Simulation summary

[HSE] Nb3Rh in Pm-3n, +1% uniaxial strain along [110], other dimensions held: lowest optical phonon at the zone centre (negative if imaginary) = 108.8 cm⁻¹
[r²SCAN] CaYZnAl in P4mm: reflectance (450 nm) = 57 %, reflectance (550 nm) = 55 %, reflectance (633 nm) = 52 %, reflectance (650 nm) = 51 %
[r²SCAN] Nb2MoCo in P4/mmm: unscreened plasma energy of free electrons = 5.38 eV, least unscreened plasma energy over polarisations = 5.17 eV, lowest plasmon = 14.43 eV, sunlight absorbed by an opaque piece = 37 %, daylight through a 10 nm film = 11 %, width of hyperbolic range = 0.00 eV
[v2-sregTM] MnGeSe4 in P2/m, spin-polarized, FM: density of states within about 0.4 eV of the Fermi level = 0.339 states/eV per atom, spin polarisation near the Fermi level = -0.92 %, largest spin moment on one atom = 2.834 μB